Computed values

monoclinic titanium iridium ruthenium silicide (TiIrRu2Si4) in Pm / DFT (PBEsol) / mean distance between the Ru site and its first-shell neighbors 2.608 Å